Computed values

With DFT-r2SCAN, we obtain for a self-localized hole in Ca2P2S6 (P21/c) a self-trapping energy of 0.23 eV, a trap level above the valence band edge of 0.81 eV and a distortion energy E_dist of 0.58 eV.